DFT results

r2SCAN meta-GGA gives PbBi2Te4 (I-4m2) a unit cell volume of 511.2 Å³ and a number of atoms in the cell of 14.
DFT (PBE) predicts that Hf3Ni7C2 (P63/mmc) has a unit cell volume (24 atoms) of 288.7 Å³.
PET-OMAD-S (machine-learned potential) gives GaAlN2 (P-6m2) a conventional cell volume of 41.79 Å³, a number of formula units Z of 1 and a volume per atom of 10.45 Å³.
r2SCAN+rVV10 gives YScO2(O2) (Cm) a unit cell volume of 139.7 Å³, a number of atoms in the cell of 12 and a volume per atom of 11.64 Å³.
r2SCAN meta-GGA predicts that Ba2Pd6As3 (P-62m) has a unit cell volume of 228.2 Å³, a number of formula units Z of 1 and a volume per atom of 20.75 Å³.
PET-OMat-S (machine-learned potential) predicts that CoPtAl2 (P21) has a conventional cell volume (8 atoms) of 108.5 Å³.
M06-SX predicts that Cs2SrZnI2Br4 (I4/mmm) has a volume of the unit cell of 768.1 Å³ and a number of formula units Z of 2.
vdW-DF3-opt2 predicts that hexagonal lanthanum bromide has a cell volume V of 243.8 Å³ and a number of formula units Z of 2.
DFT (PBE) predicts that bismuth oxyfluoride (BiOF) (R-3m) has a conventional cell volume (hexagonal axes, Z = 6) of 289.1 Å³.
r2SCAN+rVV10+SOC predicts that 2H-WTe2 (P63/mmc) has a cell volume (Z = 2) of 154.1 Å³.
r2SCAN meta-GGA gives FrTl(SeO4)2 (R-3) a cell volume (hexagonal axes, 36 atoms) of 656.3 Å³.
r2SCAN meta-GGA gives zinc-blende indium nitride a unit cell volume of 125.0 Å³ and a number of atoms in the cell of 8.